Calculations on Bi2Te3-type indium sesquitelluride with r²SCAN+rVV10 (remark: has imaginary modes) yield a most imaginary phonon frequency of -38 cm-1 and a highest phonon frequency of 157 cm-1.
With r²SCAN, we obtain for MnRhGe (P-62m) (remark: has imaginary modes) a most imaginary phonon frequency of -29 cm-1 and a highest phonon frequency of 303 cm-1.
Calculations on tetragonal NbNa2F6 (P42/mnm, tetragonal) with r²SCAN (remark: has imaginary modes) yield a most imaginary phonon frequency of -116 cm-1, a highest phonon frequency of 612 cm-1 and a highest longitudinal phonon frequency at gamma of 612 cm-1.
Calculations on RbTlH2Cl4 (I422) with r²SCAN+rVV10 (remark: has imaginary modes) yield a most imaginary phonon frequency of -17 cm-1, a highest phonon frequency of 1203 cm-1 and a highest longitudinal phonon frequency at gamma of 1203 cm-1.
Calculations on La2HfN2Se2 (I4/mmm) with r²SCAN (remark: has imaginary modes) yield a most imaginary phonon frequency of -163 cm-1, a highest phonon frequency of 814 cm-1 and a highest longitudinal phonon frequency at gamma of 625 cm-1.
Calculations on monoclinic NbBa2F8 (Cm, monoclinic) with r²SCAN (remark: has imaginary modes) yield a most imaginary phonon frequency of -19 cm-1, a highest phonon frequency of 606 cm-1 and a highest longitudinal phonon frequency at gamma of 605 cm-1.
With r²SCAN, we obtain for orthorhombic ZrInCuS3 (Cmcm, orthorhombic) (remark: has imaginary modes) a most imaginary phonon frequency of -18 cm-1 and a highest phonon frequency of 339 cm-1.
With r²SCAN, we obtain for monoclinic FeAsO (P21/c, monoclinic) (remark: has imaginary modes) a most imaginary phonon frequency of -12 cm-1.